| compound | space group | theory | formation energy [eV/atom] |
|---|---|---|---|
| MnFeAl2 | Pmm2 | DFT (r2SCAN) | -0.26 |
| hexagonal AlHf4In | P-6m2, #187 | RPA@r²SCAN | -0.17 |
| trigonal P2SU3 | P-3m1, #164 | DFT (r2SCAN) | -1.50 |
| tetragonal Pb4S2SeTe | I-4m2, #119 | DFT (LDA) | -0.48 |